First-principles data

With WC, we obtain for Li2AlF5 (P4/mmm) a unit cell volume (8 atoms) of 100.1 Å³ and a volume per atom of 12.51 Å³.